| formula | space group | method | result |
|---|---|---|---|
| trigonal Pb2SbI | P3m1, no. 156 | GGA-PBE | unit cell volume 168.8 Å³; number of atoms in the cell 4 |
| monoclinic Rb2Sc2NpSe6 | C2/m, no. 12 | r2SCAN+rVV10 | unit cell volume (Z = 2) 667.3 Å³; volume per atom 30.33 Å³ |
| cubic Cd4As2I3 | Pa-3, no. 205 | SCAN | unit cell volume 2244 Å³; number of atoms in the cell 72; volume per atom 31.16 Å³ |
| cubic scandium nitride | - | r2SCAN+rVV10 | cell volume 90.48 Å³; number of formula units Z 4 |
| Mg2LaZnP3 | P63/mmc | HSE | unit-cell volume (14 atoms) 317.3 Å³ |
| Cd2ZnTe3 | I-4m2 | BLYP | unit cell volume 437.5 Å³; number of formula units Z 2 |
| cubic MgIn5O8 | F-43m, no. 216 | SevenNet-0 (machine-learned potential) | unit cell volume 788.5 Å³; number of formula units Z 4 |
| rhombohedral ordered Cs0.75Rb0.25ScS2 | R3m, no. 160 | r2SCAN+rVV10 | volume of the conventional unit cell (hexagonal axes, 48 atoms) 1210 Å³ |